formula	symmetry	functional	result
CuAu-I ordered In0.5Ga0.5As	P-4m2, tetragonal	revTPSS	volume of the unit cell (4 atoms) 102.5 Å³; volume per atom 25.63 Å³
rock-salt yttrium(III) nitride	Fm-3m, cubic	r2SCAN	volume of the unit cell 117.4 Å³; number of atoms in the cell 8
CuAu-ordered InGaP2	-	vdW-DF2	volume of the unit cell 102.7 Å³; number of formula units Z 1
tetragonal NaMnAs	P4/nmm, tetragonal	revPBE	volume of the unit cell (Z = 2) 125.0 Å³; volume per atom 20.83 Å³
rhombohedral Ag2Zn3Tl3	R32, rhombohedral	HSE06	volume of the unit cell (hexagonal axes, Z = 3) 502.0 Å³
cubic Na (elemental sodium)	Im-3m, cubic	TPSS	volume of the unit cell 75.72 Å³; number of atoms in the cell 2
Cu3Fe2Co	Pm	PET-OMat-S (machine-learned potential)	volume of the unit cell (Z = 1) 69.83 Å³
triclinic C4H6N4O3S2	P-1, triclinic	SevenNet-l3i5+D3(BJ) (machine-learned potential)	volume of the unit cell 405.7 Å³; number of atoms in the cell 38; volume per atom 10.68 Å³
monoclinic SrC2N2S2	C2/c, monoclinic	r2SCAN	volume of the unit cell 537.4 Å³; number of atoms in the cell 28
orthorhombic Y3SbP2	Immm, orthorhombic	PBEsol	volume of the unit cell (Z = 2) 289.6 Å³; volume per atom 24.14 Å³
monoclinic ScNb2O6	P21/c, monoclinic	r2SCAN	volume of the unit cell (Z = 2) 213.8 Å³
beta-yttrium(III) fluoride	-	MACE-MPA-0 (a learned potential that was trained on PBE), at its own relaxed structure and not DFT's	volume of the unit cell 209.3 Å³; number of formula units Z 4
orthorhombic BaAl2Se4	Cccm, orthorhombic	r²SCAN+D4	volume of the unit cell 805.0 Å³; number of formula units Z 4
tetragonal Zr4Cu3In	P4/mmm, tetragonal	SevenNet-0 (machine-learned potential)	volume of the unit cell (Z = 1) 151.5 Å³; volume per atom 18.94 Å³
BaSb2Ga2O7	R32	HSE06	volume of the unit cell (hexagonal axes, Z = 3) 656.5 Å³; volume per atom 18.24 Å³
rhombohedral Ga5N2PAs2	R3m, rhombohedral	r2SCAN	volume of the unit cell (hexagonal axes) 523.3 Å³; number of atoms in the cell 30
SnReO5	Amm2	PBEsol	volume of the unit cell 194.6 Å³; number of atoms in the cell 14; volume per atom 13.90 Å³
greenockite (cadmium(II) sulfide)	-	PBE	volume of the unit cell (Z = 2) 106.2 Å³
anti-CdI2-type Ti2O	P-3m1	LDA	volume of the unit cell 34.83 Å³; number of atoms in the cell 3
SnPtS4	C2/m	SCAN+rVV10	volume of the unit cell 250.0 Å³; number of atoms in the cell 12
monoclinic V2S5 (vanadium(V) sulfide)	P21/m, monoclinic	rVV10	volume of the unit cell (Z = 2) 291.6 Å³
trigonal HgPt17S36	P-3m1, trigonal	HSE06+D3	volume of the unit cell 909.4 Å³; number of formula units Z 1
orthorhombic GeSe3S	Pna21, orthorhombic	r²SCAN+rVV10	volume of the unit cell (Z = 4) 549.6 Å³; volume per atom 27.48 Å³
cubic ordered Mg0.75Cd0.25Se	P-43m, cubic	r2SCAN	volume of the unit cell (8 atoms) 215.2 Å³
trigonal AgInO2 (silver indium oxide)	P3m1, trigonal	MACE-MPA-0 (machine-learned potential)	volume of the unit cell (Z = 1) 68.86 Å³
trigonal LiRuF6	P312, trigonal	SevenNet-l3i5+D3(BJ) (machine-learned potential)	volume of the unit cell (Z = 1) 96.32 Å³
cubic rubidium tetrahydridoborate	F-43m, cubic	revPBE+D3	volume of the unit cell 336.0 Å³; number of atoms in the cell 24; volume per atom 14.00 Å³
trigonal FePdPtCr2Te4	P3m1, trigonal	r2SCAN	volume of the unit cell 223.7 Å³; number of atoms in the cell 9
NiCu	Pm-3m	SevenNet-l3i5 (machine-learned potential)	volume of the unit cell (Z = 1) 22.12 Å³
MnGe2Se4	Cc	r2SCAN	volume of the unit cell (Z = 4) 755.4 Å³; volume per atom 26.98 Å³
MgV2O6	C2/m	PBEsol	volume of the unit cell 237.0 Å³; number of formula units Z 2
rhombohedral AgScSe2	R-3m, rhombohedral	PET-OMat-S (machine-learned potential)	volume of the unit cell (hexagonal axes, Z = 3) 323.7 Å³